Computed values

With strained cells' levels (r2SCAN, without spin-orbit coupling), we obtain for Ag<sub>2</sub>GeMgTe<sub>4</sub> (space group #31) (temperature: 900, bands: hse06, carriers: holes, doping: 19) a deformation potential constant for holes of 2.0 eV.
With strained cells' levels (r2SCAN, without spin-orbit coupling), we obtain for Rb<sub>2</sub>SnTe<sub>4</sub>Zn (space group #121) a deformation potential constant for holes of 0.9 eV.